Computed values

According to PBE0, a Ti dopant on a vanadium site (Ti_V) (site 1 of 3) in V3GaO8 (space group No. 8) (dopant: Ti, 11.1%) (remark: doubtful: the cells may differ in a second way, such as a distortion that only some of them made, so their differences needn't come from the stated change) has a computed widest gap in the density of states around E_F of 2.392 eV and a computed energy gap between occupied and unoccupied states of 2.392 eV.